Calculated properties

[r²SCAN] hexagonal magnesium diboride: net moment = 0.00 μB/formula unit
[r2SCAN+rVV10] AuCrSnTe5 in P21/m, No. 11: magnetic moment = 3.4 μB/formula unit